Calculated properties

compound; space group; functional; result
LuNbO₄; P2/c, no. 13; r²SCANh; volume of the conventional unit cell (Z = 2) 140.6 Å³
ScAgSSe; R3m, no. 160; optB88-vdW; volume of the conventional unit cell (hexagonal axes, Z = 3) 269.8 Å³
beta-Ga₂O₃; -; revPBE+D3; "volume of the conventional unit cell 218.4 Å³; number of formula units Z 4"
BaCaPb₂O₆; P4/mmm, no. 123; GGA-PBEsol; "volume of the conventional unit cell 152.7 Å³; number of formula units Z 1; volume per atom 15.27 Å³"